Crystal	Space group	Theory	Result
triclinic C1 Ge11 Mn12 O36	P1, No. 1	hybrid DFT (HSE06)	cell volume V 709.2 Å³; number of formula units Z 1
Gd2S3-type Y2O3	Pnma	DFT (r2SCAN)	cell volume V 256.2 Å³; number of atoms in the cell 20
antifluorite magnesium stannide	Fm-3m, No. 225	SCAN	cell volume V (Z = 4) 309.0 Å³; volume per atom 25.75 Å³
hexagonal potassium cadmium telluride (K6CdTe4)	P63mc, No. 186	DFT (r2SCAN)	cell volume V 893.2 Å³; number of formula units Z 2
LiCSe2	P21/c	DFT (PBEsol)	cell volume V (16 atoms) 320.1 Å³; volume per atom 20.00 Å³
orthorhombic barium gallium silicide (Ba4Ga3Si)	Amm2, No. 38	optB86b-vdW	cell volume V (Z = 2) 533.0 Å³
tetragonal LuAg2 intermetallic	I4/mmm, No. 139	MACE-MPA-0 (a learned potential that was trained on PBE), at its own relaxed structure and not DFT's	cell volume V (Z = 2) 123.1 Å³; volume per atom 20.52 Å³
ilmenite-type ZnSiO3	R-3	rev-vdW-DF2	cell volume V (hexagonal axes) 275.2 Å³; number of atoms in the cell 30
AuAg7InSn	Pm	vdW-DF-C09	cell volume V (Z = 1) 182.5 Å³
hexagonal Ge1 Pd3 Pt3 Si2	P-6, No. 174	DFT (r2SCAN)	cell volume V 132.1 Å³; number of formula units Z 1
La2PbSnO6	R-3	DFT (PBEsol)	cell volume V (hexagonal axes, Z = 3) 476.4 Å³
tetragonal titanium tantalum silicide (Ti2TaSi2)	P4/mbm, No. 127	DFT (r2SCAN)	cell volume V (10 atoms) 152.0 Å³